| compound | space group | method | result |
|---|---|---|---|
| Cs2RbBiF6 | Fm-3m | DFT-r2SCAN | unit cell volume 946.0 Å³; number of formula units Z 4 |
| In4PAsSb2 | P3m1 | DFT-HSE06 | volume of the conventional unit cell 247.4 Å³; number of formula units Z 1 |
| GaPO4 | I-4 | PBE+D4 | cell volume V (Z = 2) 172.0 Å³; volume per atom 14.34 Å³ |
| Sb4SSe5 | C2/m | DFT-r2SCAN | conventional cell volume 582.8 Å³; number of atoms in the cell 20; volume per atom 29.14 Å³ |